monoclinic ordered TiGe0.25Si0.75 [P2_1/m, No. 11] was studied in the RPA on formation and cohesion (on r²SCAN's orbitals), where its E_coh (RPA) equals 5.12 eV atom⁻¹.

Within PET-MAD-S 1.6 (machine-learned potential), trigonal Sr3N2 [P-3m1, No. 164] (remark: doubtful: it relaxed to a cell whose proportions differ from the given one's by over 8%) is found to have a V/N of 26.7 A^3/atom.

Within HSE06, RbNbCl6 [R-3] is found to have a calculated E_gap of 3.32 eV.

Within r2SCAN, a neutral Ag vacancy in SrAg2RhF8 [P2/m] (36-atom cell, from the pure elements) (remark: doubtful) is found to have an E_form of 1.38 eV.